Simulation summary

BaGaSi [Pmmm]
functional: MACE-MPA-0 (machine-learned potential)
cell volume V (Z = 2): 161.1 Å³

Ga3Ge2RuSc3 [P-62m]
functional: hybrid DFT (HSE06)
conventional cell volume (9 atoms): 156.4 Å³

KMn2FeS4 [P2/c]
functional: DFT (r2SCAN)
unit cell volume: 411.2 Å³
number of formula units Z: 2

indium orthotantalate [Cmmm]
functional: PET-OMat-S (machine-learned potential)
unit-cell volume: 153.7 Å³
number of formula units Z: 2
volume per atom: 12.81 Å³

C3Ta3W2Zr [P3m1]
functional: DFT (r2SCAN)
cell volume V: 123.7 Å³
number of formula units Z: 1
volume per atom: 13.74 Å³

Mn2NiO6W [R3]
functional: DFT-PBE
unit-cell volume (hexagonal axes, Z = 3): 333.0 Å³

ε-iron monosilicide
functional: hybrid DFT (HSE06)
cell volume V: 91.28 Å³
number of atoms in the cell: 8

Na3LiN12 [C2/m]
functional: DFT-PBEsol
unit cell volume: 427.1 Å³
number of formula units Z: 2

CGeSi [Ima2]
functional: DFT (r2SCAN)
unit cell volume (Z = 4): 163.7 Å³

AuYZn4 [Cmcm]
functional: DFT (r2SCAN)
unit cell volume: 427.4 Å³
number of formula units Z: 4
volume per atom: 17.81 Å³

Mg6O8Ti [Fm-3m]
functional: SevenNet-0 (machine-learned potential)
volume of the conventional unit cell (60 atoms): 622.1 Å³
volume per atom: 10.37 Å³

H6IrK3Mg [R-3m]
functional: DFT (r2SCAN)
conventional cell volume (hexagonal axes): 698.6 Å³
number of formula units Z: 3

BeCdHg2Te4 [I-4]
functional: hybrid DFT (HSE06)
unit cell volume (Z = 2): 503.4 Å³
volume per atom: 31.46 Å³

Zn2ZrON2 [P63mc]
functional: hybrid DFT (HSE06)
volume of the conventional unit cell: 146.2 Å³
number of formula units Z: 2

AcCe2S8U [Pmmm]
functional: DFT (r2SCAN)
conventional cell volume (Z = 1): 292.3 Å³

BaSrZrRuO6 [Pmmm]
functional: DFT-PBE
remark: doubtful
volume of the conventional unit cell: 137.7 Å³
number of formula units Z: 1

AlInSe2 [Cm]
functional: BEEF-vdW
volume of the unit cell (8 atoms): 195.7 Å³

Al2PtSrZn [I4mm]
functional: DFT (r2SCAN)
volume of the unit cell: 202.7 Å³
number of atoms in the cell: 10

AlBaLaO4 [Imma]
functional: hybrid DFT (HSE06)
volume of the unit cell: 441.9 Å³
number of atoms in the cell: 28

C10H10Br4N2Pt [C2/m]
functional: HSE06+D3(BJ)
unit cell volume (Z = 2): 669.6 Å³

O4Sn3Zn [P4mm]
functional: r2SCAN+rVV10
unit cell volume (Z = 1): 136.3 Å³

IS4Sb3 [P21/m]
functional: r2SCAN+rVV10
conventional cell volume: 436.8 Å³
number of formula units Z: 2

Ag3CuI4 [P-43m]
functional: MACE-MPA-0 (machine-learned potential)
volume of the conventional unit cell: 274.2 Å³
number of formula units Z: 1

I6K2Th [P-31m]
functional: HSE06+D3(BJ)
unit cell volume: 404.1 Å³
number of atoms in the cell: 9
volume per atom: 44.91 Å³